Calculated properties

DFT-PBEsol predicts that Li4Sn2Se3STe2 (P1) (remark: doubtful) has a mean distance from the Li site to its 4 nearest neighbours of 2.578 Å.